DFT results

## CH4MoN2O4 [P2/c]
r2SCAN+rVV10 results
mean electron effective mass: 7.00 m_e

## Sr2Ag6GaAl [C2/m]
DFT (r2SCAN) results
electrons per atom (filled shells, Al 3p): 3.0
band centre from the Fermi level (filled shells, Al 3p): -2.25 eV